First-principles data

## KNa4SnSb3 (P2_1/c, No. 14)
DFT-HSE06 results
computed band gap: 0.9 eV

## Tl2AtBr (R-3m, No. 166)
DFT-HSE06 results
computed band gap: 2.3 eV

## C21H15FO2S (P2_1, No. 4)
DFT-HSE06 results
computed band gap: 3.6 eV

## HfIn2Sn (I-4m2, No. 119)
HISS results
computed band gap: 0.0 eV

## C20H36Sn2 (P-1, No. 2)
DFT-HSE06 results
computed band gap: 3.2 eV

## CaNb4O8 (Cm, No. 8)
DFT-HSE06 results
computed band gap: 0.0 eV

## Rb2NiAs2 (Cmcm, No. 63)
r2SCAN+rVV10 results
computed band gap: 0.5 eV

## IF5 (Cmc2_1, No. 36), at 4 GPa
rev-vdW-DF2 results
computed band gap: 3.9 eV

## C7H5N3O (P2_1/c, No. 14)
DFT-HSE06 results
computed band gap: 3.5 eV

## HfAgZn, (11-20) film, about 9 Å thick, with Au for the outermost Ag
DFT-HSE06 results
computed band gap: 0.0 eV

## Au7Cu2In2 (Immm), +3% biaxial strain in the (001) plane
vdW-DF2 results
computed band gap: 0.0 eV

## Au3(BN4O12)(NO2)4(NO3)12 (P-1, No. 2)
HSE06+D3 results
computed band gap: 3.4 eV

## BaSrLa4O8 (Pmc2_1, No. 26)
DFT-HSE06 results
computed band gap: 4.6 eV

## K2Se2O7 (C2, No. 5)
DFT-HSE06 results
computed band gap: 5.3 eV

## KAuC2 (P4_2/mmc, No. 131), ε_biax = +2.4% in the (001) plane, all other strains zero
HISS results
computed band gap: 3.5 eV

## BiSbS3 (C2/m, No. 12)
r2SCAN+D3(BJ) results
computed band gap: 1.0 eV

## CaAc2RhO6 (P2_1/c, No. 14)
DFT-HSE06 results
computed band gap: 1.7 eV

## Cr2SnGeO8 (C2/m, No. 12)
DFT-HSE06 results
computed band gap: 1.8 eV

## Na2AuTeI6 (P1, No. 1)
r2SCAN+rVV10 results
computed band gap: 0.2 eV

## Sb3As (Pmm2, No. 25)
DFT-HSE06 results
computed band gap: 0.0 eV

## K2TlGaI4 (P2/m, No. 10)
DFT-HSE06 results
computed band gap: 3.6 eV

## KSmP2S6 (P2_1, No. 4)
DFT-r2SCAN results
remark: 4f levels left out
computed band gap: 2.9 eV

## HfPd2Cu (I4/mmm, No. 139), (100)-oriented surface, d_slab = 3.9 Å
HISS+SOC results
computed band gap: 0.0 eV

## K2Ga2O(BO3)2 (P321, No. 150)
DFT-HSE06 results
computed band gap: 5.7 eV